First-principles data

Cu2O4SiZn (P-3m1)
functional: DFT (PBE)
cell volume: 89.26 Å³
number of formula units Z: 1

C18H15NO2 (P2_1)
functional: r2SCAN+D3(BJ)
remark: doubtful: the cell isn't fully relaxed
conventional cell volume (72 atoms): 661.1 Å³

HfZrMoN3 (P63mc)
functional: DFT (PBEsol)
unit cell volume (12 atoms): 131.2 Å³

IrCu3H6 (P-31c)
functional: r2SCAN meta-GGA
volume of the conventional unit cell (Z = 2): 196.4 Å³

Al2As2InSb (Immm)
functional: PET-OMAD-S (machine-learned potential)
unit cell volume (Z = 2): 257.2 Å³

FeRuSi4 (R-3m)
functional: PET-OMat-S (machine-learned potential)
volume of the conventional unit cell (hexagonal axes): 254.1 Å³
number of atoms in the cell: 18

NiRu3W (Cm)
functional: DFT (PBEsol)
conventional cell volume (Z = 2): 132.8 Å³

AuBiSn (R-3m)
functional: HSE06+D3(BJ)
cell volume V (hexagonal axes, Z = 6): 462.5 Å³
volume per atom: 25.70 Å³

2H delafossite AlCuO2
functional: rigid-ion Morse (force field)
cell volume: 78.72 Å³
number of atoms in the cell: 8

NaMnSe2 (I-4m2)
functional: DFT-LDA
volume of the unit cell (8 atoms): 169.5 Å³

O9Y4 (P2/m)
functional: r2SCAN+rVV10
unit cell volume (Z = 2): 333.1 Å³

FeO7RuSr3 (I4mm)
functional: r2SCAN+U
cell volume: 316.1 Å³
number of atoms in the cell: 24